Zr₅N₄ in C2/m, monoclinic by DFT (r2SCAN) -> formation energy -1.75 eV per atom
YBO₂Te in Cmc2₁, orthorhombic by DFT (r2SCAN) (remark: without LO-TO splitting) -> highest zone-center phonon frequency 1484 cm⁻¹
2H-YCuO₂ in P6₃/mmc, hexagonal by DFT (r2SCAN) -> formation energy -2.59 eV per atom
SrLaCuTe3 in Cmcm by r²SCAN and r²SCAN+rVV10 -> static dielectric constant 15.3